Calculated properties

r2SCAN run on ScCrPd6 [P4/mmm] finished: convex hull distance ΔE_hull = 14 meV/atom, cohesive energy of the solid = 4.51 eV/atom, electronic DOS g(EF) = 0.88 per eV per atom, γ_bare = 16.56 mJ/(mol K²), ρ = 10 g/cc